{"formula": "C4O2Te4", "sg": "P21/c", "xc": "HSE06+D3", "unit-cell volume (20 atoms) [Å³]": 482.0}
{"formula": "Sr3Ge2B6O16", "sg": "P-1", "xc": "r²SCAN", "unit-cell volume (Z = 1) [Å³]": 295.4}
{"formula": "BeSc2P2S", "sg": "P-6m2", "xc": "r²SCAN", "unit-cell volume (Z = 1) [Å³]": 128.0}
{"formula": "CuCo3O4", "sg": "Cmce", "xc": "r2SCAN+U", "unit-cell volume (Z = 4) [Å³]": 309.1}
{"formula": "Sr2BiBr", "sg": "R-3m", "xc": "PBEsol", "unit-cell volume (hexagonal axes, Z = 3) [Å³]": 435.2}
{"formula": "LaEr2In3", "sg": "P4/mmm", "xc": "PET-OMat-S (machine-learned potential)", "unit-cell volume [Å³]": 165.4, "number of atoms in the cell": 6}
{"formula": "WCu6Ti5", "sg": "Cmmm", "xc": "PET-OMat-S (machine-learned potential)", "unit-cell volume [Å³]": 346.5, "number of formula units Z": 2}
{"formula": "Ni2AuSn4", "sg": "R-3m", "xc": "r²SCAN", "unit-cell volume (hexagonal axes) [Å³]": 414.5, "number of atoms in the cell": 21}
{"formula": "neptunium diantimonide", "sg": "Cmce", "xc": "PBEsol", "unit-cell volume [Å³]": 618.3, "number of atoms in the cell": 24}
{"formula": "Mg2SnGeO6", "sg": "R3", "xc": "r²SCAN", "unit-cell volume (hexagonal axes) [Å³]": 313.8, "number of formula units Z": 3, "volume per atom [Å³]": 10.46}
{"formula": "Mg2Zn5Se2Te5", "sg": "R3m", "xc": "PBEsol", "unit-cell volume (hexagonal axes, 42 atoms) [Å³]": 1159}
{"formula": "Cs2RbScF6", "sg": "Fm-3m", "xc": "PBEsol", "unit-cell volume (Z = 4) [Å³]": 811.5}
{"formula": "In4Bi", "sg": "P-3m1", "xc": "BEEF-vdW", "unit-cell volume [Å³]": 151.0, "number of atoms in the cell": 5, "volume per atom [Å³]": 30.21}
{"formula": "LaCuIn2", "sg": "Cmcm", "xc": "r²SCAN", "unit-cell volume (16 atoms) [Å³]": 377.5}
{"formula": "RuNi3Ge4", "sg": "Pm", "xc": "SevenNet-0 (machine-learned potential)", "remark": "doubtful: it relaxed to a cell whose proportions differ from the given one's by over 8%", "unit-cell volume (Z = 1) [Å³]": 112.5, "volume per atom [Å³]": 14.07}
{"formula": "Cs2CaTe2", "sg": "Ibam", "xc": "PET-OMAD-S (machine-learned potential)", "unit-cell volume [Å³]": 966.1, "number of formula units Z": 4}